1. PdAu8Sn2 [Immm]: r²SCAN mean atoms-in-molecules (AIM) charge on Pd 0.06 e, mean atoms-in-molecules (AIM) charge on Au -0.22 e, mean atoms-in-molecules (AIM) charge on Sn 0.86 e
2. CaYCu4Si4 [P4/mmm]: r²SCAN mean atoms-in-molecules (AIM) charge on Ca 1.37 e, mean atoms-in-molecules (AIM) charge on Y 1.71 e, mean atoms-in-molecules (AIM) charge on Cu -0.30 e, mean atoms-in-molecules (AIM) charge on Si -0.47 e
3. Ca10AlTi8NbSi10O50 [P-1]: r²SCAN mean atoms-in-molecules (AIM) charge on Ca 1.64 e, mean atoms-in-molecules (AIM) charge on Al 2.61 e, mean atoms-in-molecules (AIM) charge on Ti 2.40 e, mean atoms-in-molecules (AIM) charge on Nb 2.93 e, mean atoms-in-molecules (AIM) charge on Si 3.31 e, mean atoms-in-molecules (AIM) charge on O -1.49 e
4. TlCuNpBr6 [P-31c]: r2SCAN+U+rVV10 mean atoms-in-molecules (AIM) charge on Tl 0.72 e, mean atoms-in-molecules (AIM) charge on Cu 0.61 e, mean atoms-in-molecules (AIM) charge on Np 2.14 e, mean atoms-in-molecules (AIM) charge on Br -0.58 e
5. Hf5Ti5Ge6 [Amm2]: r²SCAN mean atoms-in-molecules (AIM) charge on Hf 1.13 e, mean atoms-in-molecules (AIM) charge on Ti 1.10 e, mean atoms-in-molecules (AIM) charge on Ge -1.86 e
6. BaPd2Bi2 [P2_1/m]: r2SCAN+rVV10 mean atoms-in-molecules (AIM) charge on Ba 1.29 e, mean atoms-in-molecules (AIM) charge on Pd -0.62 e, mean atoms-in-molecules (AIM) charge on Bi -0.03 e
7. La2Ti2O5S2 [I4/mmm]: r²SCAN mean atoms-in-molecules (AIM) charge on La 2.01 e, mean atoms-in-molecules (AIM) charge on Ti 2.32 e, mean atoms-in-molecules (AIM) charge on O -1.22 e, mean atoms-in-molecules (AIM) charge on S -1.26 e
8. CaRuO3 [R-3c]: r²SCAN mean atoms-in-molecules (AIM) charge on Ca 1.61 e, mean atoms-in-molecules (AIM) charge on Ru 1.84 e, mean atoms-in-molecules (AIM) charge on O -1.15 e
9. YTi6Ge4 [R-3m]: r²SCAN mean atoms-in-molecules (AIM) charge on Y 1.62 e, mean atoms-in-molecules (AIM) charge on Ti 0.92 e, mean atoms-in-molecules (AIM) charge on Ge -1.78 e
10. Sr2CoC4 [P-1]: r²SCAN mean atoms-in-molecules (AIM) charge on Sr 1.48 e, mean atoms-in-molecules (AIM) charge on Co 0.51 e, mean atoms-in-molecules (AIM) charge on C -0.87 e
11. La2ZnGa [Fm-3m]: r²SCAN mean atoms-in-molecules (AIM) charge on La 1.17 e, mean atoms-in-molecules (AIM) charge on Zn -0.92 e, mean atoms-in-molecules (AIM) charge on Ga -1.43 e
12. In2TeO6 [P321]: r²SCAN mean atoms-in-molecules (AIM) charge on In 2.05 e, mean atoms-in-molecules (AIM) charge on Te 3.46 e, mean atoms-in-molecules (AIM) charge on O -1.26 e